Calculated properties

Within DFT (r2SCAN), CrPS (space group P2_13, cubic) is found to have an on-site magnetic moment m_Cr of 2.81 Bohr magnetons, an on-site magnetic moment m_P of -0.11 Bohr magnetons and an on-site magnetic moment m_S of -0.04 Bohr magnetons.

FeNiCl6 (space group C2/m, monoclinic) was studied in r²SCAN+U+rVV10, where its on-site magnetic moment m_Ni equals -1.65 Bohr magnetons and its on-site magnetic moment m_Fe equals 4.03 Bohr magnetons.

Within DFT (r2SCAN), CoTaB (space group Pnma, orthorhombic) is found to have an on-site magnetic moment m_Co of 0.37 Bohr magnetons.

Ag2Mn2FeP3O12 (space group C2, monoclinic) was studied in r²SCAN+U, where its on-site magnetic moment m_Fe equals -3.99 Bohr magnetons.

CsPuBr2Cl6 (space group P-1) was studied in r²SCAN+U, where its on-site magnetic moment m_Pu equals 3.30 Bohr magnetons.

Am6NpO12 (space group R-3, rhombohedral) was studied in r²SCAN+U, where its on-site magnetic moment m_Np equals 2.03 Bohr magnetons and its on-site magnetic moment m_Am equals 5.23 Bohr magnetons.

Within r²SCAN+rVV10, Ba3PuSe7 (space group Imm2) is found to have an on-site magnetic moment m_Pu of 4.24 Bohr magnetons.

Within r²SCAN+U, Sr8CoFe7O24 (space group Pm-3m) is found to have an on-site magnetic moment m_Co of 2.69 Bohr magnetons.

Within r²SCAN+U, MoSr3LiO6 (space group C2/c, monoclinic) is found to have an on-site magnetic moment m_Mo of 0.52 Bohr magnetons.

IrSc3Y3Si2 (space group P-62m, hexagonal) was studied in DFT (r2SCAN), where its on-site magnetic moment m_Y equals 0.10 Bohr magnetons, its on-site magnetic moment m_Sc equals 0.14 Bohr magnetons and its on-site magnetic moment m_Si equals -0.03 Bohr magnetons.

Within DFT (r2SCAN), Ga2PdSr8 (space group C2/m, monoclinic) is found to have an on-site magnetic moment m_Ga of 0.04 Bohr magnetons.

Within DFT (r2SCAN), TcRbCsF6 (space group P-31c, trigonal) is found to have an on-site magnetic moment m_Tc of 1.74 Bohr magnetons and an on-site magnetic moment m_F of 0.07 Bohr magnetons.

Within r²SCAN+U, CeCsF4 (space group Pnma, orthorhombic) is found to have an on-site magnetic moment m_Ce of 0.94 Bohr magnetons.

Ta2Co3Si (space group P63/mmc) was studied in DFT (r2SCAN), where its on-site magnetic moment m_Ta equals 0.05 Bohr magnetons and its on-site magnetic moment m_Co equals 0.08 Bohr magnetons.

Within DFT (r2SCAN), Zn3Pt12Mo (space group P4/mmm, tetragonal) is found to have an on-site magnetic moment m_Mo of 0.46 Bohr magnetons.

Au3Ti2Zr3 (space group P6_3/mcm, hexagonal) was studied in DFT (r2SCAN), where its on-site magnetic moment m_Zr equals 0.18 Bohr magnetons, its on-site magnetic moment m_Ti equals 0.29 Bohr magnetons and its on-site magnetic moment m_Au equals 0.04 Bohr magnetons.

AgPt4Fe (space group P4/mmm, tetragonal) was studied in DFT (r2SCAN), where its on-site magnetic moment m_Fe equals 3.36 Bohr magnetons.

Within DFT (r2SCAN), CoUGe (space group P6_3/mmc, hexagonal) is found to have an on-site magnetic moment m_U of 2.10 Bohr magnetons, an on-site magnetic moment m_Co of -1.47 Bohr magnetons and an on-site magnetic moment m_Ge of -0.10 Bohr magnetons.

Within r²SCAN+rVV10, Re2CuO8 (space group P-1, triclinic) is found to have an on-site magnetic moment m_Cu of 0.71 Bohr magnetons.

Ni9MnZr2 (space group P4/mmm, tetragonal) was studied in DFT (r2SCAN), where its on-site magnetic moment m_Zr equals -0.05 Bohr magnetons and its on-site magnetic moment m_Mn equals 3.72 Bohr magnetons.

Hg2LiRb3F9 (space group P-3m1, trigonal) was studied in DFT (r2SCAN), where its on-site magnetic moment m_Hg equals 0.17 Bohr magnetons.

AlFeCr2 (space group F-43m, cubic) was studied in DFT (r2SCAN), where its on-site magnetic moment m_Fe equals 0.74 Bohr magnetons.

Within DFT (r2SCAN), GaPtMn (space group P-6m2, hexagonal) is found to have an on-site magnetic moment m_Mn of 4.09 Bohr magnetons, an on-site magnetic moment m_Pt of 0.18 Bohr magnetons and an on-site magnetic moment m_Ga of -0.06 Bohr magnetons.

Within r²SCAN+rVV10, NpSrRbBr6 (space group P-31c, trigonal) is found to have an on-site magnetic moment m_Np of 3.76 Bohr magnetons.